Simulation summary

We ran PBEsol+DMFT at 600 K with a fixed double counting on Co<sub>8</sub>Ni<sub>5</sub> in #166 (double counting: fixed, bands: pbesol, kelvin: 600) and found that its magnetic-ion share of the DMFT DOS at the gap edge where that share is smaller (0 if gapless or if a wide band sets the gap) is 0.00 % and its DMFT lasting moment m averaged over the Co sites is 1.31 Bohr magnetons.
When Nb<sub>3</sub>V<sub>2</sub>Mn<sub>7</sub> in #160 is calculated with r2SCAN+DMFT at 600 K with a fixed double counting, the magnetic-ion share of the DMFT DOS at the gap edge where that share is smaller (0 if gapless or if a wide band sets the gap) is 0.00 %.
We ran PBEsol+DMFT at 600 K with a fixed double counting on MnCoCuGe2 in Pmma and found that its magnetic-ion share of the DMFT DOS at the gap edge where that share is smaller (0 if gapless or if a wide band sets the gap) is 0.00 %.
We ran PBEsol+DMFT at 600 K with a fixed double counting on VPd<sub>5</sub> in #141 (double counting: fixed, bands: pbesol, kelvin: 600) and found that its magnetic-ion share of the DMFT DOS at the gap edge where that share is smaller (0 if gapless or if a wide band sets the gap) is 0.00 %.
When antiperovskite Mn3NiN in Pm-3m is calculated with r2SCAN+DMFT at 600 K with a fixed double counting, the magnetic-ion share of the DMFT DOS at the gap edge where that share is smaller (0 if gapless or if a wide band sets the gap) is 0.00 %.
We ran r2SCAN+DMFT at 600 K with a fixed double counting on La2Fe3Ga9 in Cmcm (double counting: fixed, bands: r2scan, kelvin: 600) and found that its magnetic-ion share of the DMFT DOS at the gap edge where that share is smaller (0 if gapless or if a wide band sets the gap) is 0.00 %.
We ran r2SCAN+DMFT at 600 K with a fixed double counting on VPdGe in #119 (double counting: fixed, bands: r2scan, kelvin: 600) and found that its magnetic-ion share of the DMFT DOS at the gap edge where that share is smaller (0 if gapless or if a wide band sets the gap) is 0.00 %.
When Ga<sub>2</sub>Ti<sub>7</sub>O<sub>6</sub> in #12 is calculated with r2SCAN+DMFT at 600 K, the magnetic-ion share of the DMFT DOS at the gap edge where that share is smaller (0 if gapless or if a wide band sets the gap) is 0.00 %.
We ran PBEsol+DMFT at 600 K with a fixed double counting on MnRu<sub>3</sub> in #194 (double counting: fixed, bands: pbesol, kelvin: 600) and found that its magnetic-ion share of the DMFT DOS at the gap edge where that share is smaller (0 if gapless or if a wide band sets the gap) is 0.00 %.
When Ta2MoFe6 in I41/amd (double counting: fixed, bands: pbesol, kelvin: 600) is calculated with PBEsol+DMFT at 600 K with a fixed double counting, the magnetic-ion share of the DMFT DOS at the gap edge where that share is smaller (0 if gapless or if a wide band sets the gap) is 0.00 %.
When copper metastannate in #9 (double counting: following, bands: r2scan, kelvin: 600) is calculated with r2SCAN+DMFT at 600 K, the magnetic-ion share of the DMFT DOS at the gap edge where that share is smaller (0 if gapless or if a wide band sets the gap) is 0.00 %.
When barium cuprate in #191 (double counting: following, kelvin: 600) is calculated with r2SCAN+DMFT at 600 K, the magnetic-ion share of the DMFT DOS at the gap edge where that share is smaller (0 if gapless or if a wide band sets the gap) is 0.00 %.
We ran PBEsol+DMFT at 600 K with a fixed double counting on TiVNi4Zn2Sb4 in P-42m (double counting: fixed, bands: pbesol, kelvin: 600) and found that its magnetic-ion share of the DMFT DOS at the gap edge where that share is smaller (0 if gapless or if a wide band sets the gap) is 0.00 %.
We ran PBEsol+DMFT at 600 K with a fixed double counting on SmRhGe<sub>3</sub> in #107 (double counting: fixed, bands: pbesol, kelvin: 600) (remark: 4f levels left out) and found that its magnetic-ion share of the DMFT DOS at the gap edge where that share is smaller (0 if gapless or if a wide band sets the gap) is 0.00 %.
When MnZn<sub>2</sub>As<sub>2</sub> in #166 (double counting: fixed, bands: r2scan, kelvin: 600) is calculated with r2SCAN+DMFT at 600 K with a fixed double counting, the magnetic-ion share of the DMFT DOS at the gap edge where that share is smaller (0 if gapless or if a wide band sets the gap) is 0.00 % and the DMFT lasting moment m averaged over the Mn sites is 4.28 Bohr magnetons.
We ran PBEsol+DMFT at 600 K with a fixed double counting on CoRuAs<sub>4</sub> in #10 (double counting: fixed, bands: pbesol, kelvin: 600) and found that its magnetic-ion share of the DMFT DOS at the gap edge where that share is smaller (0 if gapless or if a wide band sets the gap) is 0.00 %.